Computed values

Compound; Space group; Theory; Magnetic moment [μB per formula unit]
SnCa2Sr3S6; P1, no. 1; DFT (r2SCAN); 0.00
Cs2SeO3; P-3m1; r2SCAN+rVV10; 0.00
V4SnO12; C2, no. 5; r2SCAN+rVV10; 0.00
CaSr5O6; C2/m, no. 12; DFT (r2SCAN); 0.00